Within HSE06, F3 N1 Zn3 (Pm3̄m) is found to have a calculated minimum vertical band gap of 4.304 eV. Rh5 Sc1 (Cmmm) was studied in r2SCAN, where its Fermi-level density of states equals 1.11 per eV per atom. La2CoRu3 (R-3m) was studied in r2SCAN, where its La magnetic moment equals -0.04 μB, its Co magnetic moment equals 1.69 μB and its Ru magnetic moment equals -0.19 μB. Al6 Ca1 Pd1 (P4/mmm) was studied in HISS, where its wavenumber of the lowest-lying optical phonon at the Brillouin zone centre (negative if imaginary) equals 109.0 1/cm. Ag1 Ca1 Se1 Te2 Y1 (Cmcm) was studied in r2SCAN+rVV10, where its V/N equals 27 Å3/atom. Sn-site Pd in cassiterite (SnO₂) was studied in DD-RSH-CAM, where its emission bandwidth at 300 K for electron capture by a center of charge +1 equals 0.65 eV. Ba1 O18 Si8 Sr1 (P312) was studied in r2SCAN, where its static dielectric constant ε_0 equals 8. spinel CdMn₂O₄ was studied in r2SCAN+U shifted to the HSE06 gap, where its refractive index at 589 nm (E ⊥ c) equals 2.29 and its refractive index n in the crystallographic c direction at λ = 589 nm equals 2.06. KCu(CO3)F (Pmc21) was studied in r2SCAN, where its r.m.s. amplitude of vibration of fluorine parallel to the a axis at 298 K equals 0.096 angstrom, its b-axis RMS displacement of F at 298 K equals 0.159 angstrom and its u_rms of F along c at 298 K equals 0.172 angstrom. Within HSE06 with spin–orbit coupling, Hg2 P4 Si1 Sn1 (I4̄) is found to have a Seebeck coefficient α at 900 K without doping of -428 μV K⁻¹. Within HSE06+D3, As1 Br1 Zn2 (I4̄2d) is found to have a V/N of 24 Å3/atom. Cl6 Cu9 O14 Se4 (C2/m) was studied in HSE06, where its calculated VBM–CBM gap equals 2.8 eV. Within r2SCAN+rVV10, C5H8LiNO4 (P1) is found to have an elastic constant C24 of 1.0 GPa, an elastic constant C25 of 1.5 GPa, an elastic constant C26 of -5.1 GPa, an elastic constant C34 of -1.0 GPa, an elastic constant C35 of -2.4 GPa and an elastic constant C36 of 2.9 GPa. BaLa2Ir (R-3m) was studied in PBEsol, where its θ_D^el equals 121.9 K. Br3 Cl1 Ge2 (C2/m) was studied in r2SCAN with spin–orbit coupling, where its spin splitting of the valence band equals 0.00 meV, its k-linear spin-splitting coefficient of the valence band equals 0.00 eV Å, its conduction-electron spin splitting equals 0.00 meV and its spin-splitting coefficient α_CB equals 0.00 eV Å. Ag1 Au1 Pd6 (C2/m) was studied in r2SCAN (remark: metallic, and in good metals electrons carry most of the heat), where its ratio of bulk modulus to shear modulus equals 3.58, its longitudinal sound velocity equals 4.28 km s⁻¹, its v_t equals 1.93 km s⁻¹, its v_m equals 2.18 km s⁻¹, its Debye characteristic temperature equals 260 K and its minimal lattice thermal conductivity (k_min) equals 0.73 W/(m·K). The complex formed by an Al monovacancy and H in an interstitial position in wurtzite AlN was studied in HSE06 (remark: shallow levels aren't counted), where its upper limit of the stable charge-state range equals 1 e and its lower limit of the stable charge-state range equals -2 e. Ba2 Ni3 (P3̄m1) was studied in r2SCAN+rVV10 (remark: the magnetic order is undecided), where its net spin moment equals 0.1 μ_B/atom. Within r2SCAN, the 155Gd Mössbauer spectrum of Gd2Ni2Al (Immm) is found to have a Gd Mössbauer isomer shift with respect to a source in SmPd₃ of 0.13 mm/s, a Gd quadrupole coupling constant of 3.79 mm/s, a zz component of the Gd electric-field-gradient tensor in its principal axis system of 8.62 ×10²¹ V/m² and an asymmetry parameter of the electric field gradient at Gd of 0.40. Within r2SCAN with HSE06 band edges, the O self-interstitial in O8 P2 Sr1 Zr1 (P1̄) is found to have a number of unpaired electrons in the +2 charge state of 0.00, a number of unpaired electrons in the +1 charge state of 1, a number of unpaired electrons in the 0 charge state of 0.00 and a number of unpaired electrons in the -2 charge state of 0.00. Br6 Cd1 Rb1 Sc1 (P312) was studied in PBEsol (remark: doubtful), where its orientationally averaged effective hole mass (harmonic average) equals 3.080 m₀. ZrCo2Ni4 (I4/mmm) was studied in PBEsol, where its cell length a equals 5.990 angstrom, its c-axis length equals 4.608 angstrom, its crystal density equals 8.916 g/cc, its mean nearest-neighbour (NN) spacing equals 2.366 angstrom and its min. internuclear distance equals 2.304 angstrom. Ag1 La1 Pt1 (Pnma) was studied in r2SCAN, where its unscreened Drude plasma energy equals 3.29 eV, its minimum unscreened plasma energy over polarizations equals 2.84 eV, its energy of the lowest-lying plasmon equals 11.33 eV, its plasmonic quality factor −ε_1/ε_2 at 633 nm equals 0.07, its total solar absorptance of an opaque surface equals 46 % and its visible transmittance T_vis at a film thickness of 10 nm equals 38 %. Within r2SCAN, M-type LuTaO₄ (C2/c) is found to have a hole polaron coupling constant (Froehlich alpha) of 4.12, a hole polaron binding energy of 295 meV and an averaged LO-phonon energy E_LO of 67 meV. Within HSE06, Co2 Fe3 O24 P6 Sb1 (P1) is found to have a maximum absolute local magnetic moment on Fe (atomic-sphere integration) of 4.07 μB and a maximum absolute local magnetic moment on Co (atomic-sphere integration) of 2.69 μB. B3 C1 Ni8 (P422) ((110) in-plane biaxial strain of +1.2%) was studied in r2SCAN, where its calculated VBM–CBM gap equals 0.0 eV. Within r2SCAN, Cs4Zn2PbSn (Amm2) is found to have an energy separation between the two highest valence bands of 0.43 eV. P3 Rh4 Sr1 (P4/mmm) (shear strain of +2.4% between the [110] and [001] directions) was studied in r2SCAN, where its mean nearest-neighbour (NN) spacing equals 2.432 angstrom, its min. P–1NN distance equals 2.312 angstrom and its longest P bond length in the first coordination shell equals 2.428 angstrom. Within r2SCANh, Ge23 O48 Si1 (C2) is found to have a V/N of 14 Å3/atom. Within HSE06, the (001) Ca5 Pt2 surface (C2/c) (3.7 Å slab) (remark: doubtful: it includes the strain energy of another functional's geometry) is found to have a surface energy per unit area of 0.7 J/m^2. CaCl2-type PtO₂ was studied in r2SCAN, where its ratio of bulk modulus to shear modulus equals 2.39, its longitudinal sound velocity equals 5.61 km s⁻¹, its v_t equals 2.91 km s⁻¹, its v_m equals 3.26 km s⁻¹, its Debye characteristic temperature equals 440 K and its minimal lattice thermal conductivity (k_min) equals 1.3 W/(m·K). Within r2SCAN+rVV10, Hf1 Pb1 S3 (Pnma) (600 K) is found to have a phonon frequency below which 50% of the heat is carried for a grain size of 100 nm of 46 1/cm and a phonon frequency below which 90% of the heat is carried for a grain size of 100 nm of 128 1/cm.